DFT results

Q: What does DFT-PBEsol give for Y5S6 in C2/m?
A: The unit cell volume is 482.8 Å³ and the number of formula units Z is 2.

Q: What does DFT-r2SCAN give for Na2LiO9 in Imm2?
A: The unit cell volume (Z = 2) is 276.7 Å³ and the volume per atom is 11.53 Å³.

Q: What does DFT-r2SCAN give for andalusite-type Al2GeO5?
A: The unit cell volume is 361.6 Å³ and the number of atoms in the cell is 32.

Q: What does GFN1-xTB (tight binding) give for W4S5Se3 in P1?
A: The unit cell volume is 210.5 Å³ and the number of atoms in the cell is 12.

Q: What does r2SCAN+rVV10 give for Pt5Ag7 in P-3m1?
A: The unit cell volume (12 atoms) is 191.4 Å³.

Q: What does DFT-PBEsol give for TiCuAl in P63/mmc?
A: The unit cell volume (Z = 2) is 85.89 Å³.

Task: estimate the DFT-r2SCAN result for Pd4PtAgAu2 in P4/mmm.
Answer: unit cell volume (8 atoms) 126.7 Å³

Q: What does PET-MAD-S 1.6 (machine-learned potential) give for CuInSe2 in P-4m2?
A: The unit cell volume (Z = 1) is 98.30 Å³.

Task: estimate the PBE+U result for pyrochlore Lu2V2O7 in Fd-3m.
Answer: unit cell volume (Z = 8) 994.4 Å³

Task: estimate the DFT-PBEsol result for Ca2Au in Cmce.
Answer: unit cell volume 392.0 Å³ and number of atoms in the cell 12

Q: What does DFT-PBEsol give for Al2GaPAs2 in Imm2?
A: The unit cell volume is 263.6 Å³ and the number of atoms in the cell is 12.

Q: What does DFT (LDA) give for BiSc3In2N6 in P3m1?
A: The unit cell volume is 146.9 Å³ and the number of formula units Z is 1.

Q: What does DFT-r2SCAN give for Ca3MnN4 in Pmn21?
A: The unit cell volume (16 atoms) is 246.9 Å³ and the volume per atom is 15.43 Å³.

Q: What does DFT-PBE give for Ta3V3Mn4Ge6 in P-62m?
A: The unit cell volume is 231.4 Å³, the number of atoms in the cell is 16 and the volume per atom is 14.46 Å³.

Q: What does MS2 give for IrRu2 in I4/mmm?
A: The unit cell volume (6 atoms) is 81.43 Å³ and the volume per atom is 13.57 Å³.

Q: What does SevenNet-0 (machine-learned potential) give for In6Al3GaP10 in C2?
A: The unit cell volume is 958.2 Å³ and the number of formula units Z is 2.